Calculated properties

Calculations on monoclinic B2 Ir2 Ni3 (C2/m) with r²SCAN yield a ΔHf of -0.2 eV/atom.

Calculations on Ba2Au2Ge (C2/m) with r²SCAN yield a ΔHf of -0.7 eV/atom.

With r2SCAN+U, we obtain for monoclinic Na1 O6 V1 W1 Y1 (P2_1) a ΔHf of -2.7 eV/atom.

With HSE06, we obtain for orthorhombic Cu5 Ti1 (Cmmm) a ΔHf of 0.1 eV/atom.

Calculations on TiNiCu2 (P4/nmm) with SCAN (remark: doubtful: it includes the strain energy of another functional's geometry) yield a ΔHf of -0.2 eV/atom.

With PBEsol+D3(BJ), we obtain for rhombohedral K1 Li1 Na1 P1 (R3m) (remark: doubtful: it includes the strain energy of another functional's geometry) a ΔHf of -0.4 eV/atom.

With r²SCAN, we obtain for RuBiAs (P21/c) a ΔHf of -0.1 eV/atom.

Calculations on orthorhombic O8 Pb1 Ra1 S2 (Pmc2_1) with r²SCAN yield a ΔHf of -2.0 eV/atom.

With r2SCAN+rVV10, we obtain for monoclinic Ce2 Cs3 Se6 Tl1 (C2/m) a ΔHf of -1.6 eV/atom.

Calculations on Cu3Si3B2 (P-1) with r²SCAN yield a ΔHf of 0.1 eV/atom.

Calculations on Mg2ZrPd9 (P4/mmm) with r²SCAN yield a ΔHf of -0.6 eV/atom.

Calculations on SrNbWO6 (P42/mmc) with r²SCAN yield a ΔHf of -2.8 eV/atom.

With r2SCAN-L, we obtain for hexagonal Lu2 N1 S1 (P6_3/mmc) (remark: doubtful: it includes the strain energy of another functional's geometry) a ΔHf of -2.0 eV/atom.

With r²SCAN, we obtain for tetragonal Nb2 Pt1 Ti5 (I4/mmm) a ΔHf of -0.3 eV/atom.

With r2SCAN+rVV10, we obtain for orthorhombic Eu1 Hg1 K1 Se3 (Cmcm) a ΔHf of -1.3 eV/atom.

Calculations on monoclinic Cd1 O3 Si1 (P2_1/c) with HSE06+D3 yield a ΔHf of -2.3 eV/atom. As measured, it has a formation enthalpy of -1189 kJ/mol (monoclinic, 298 K).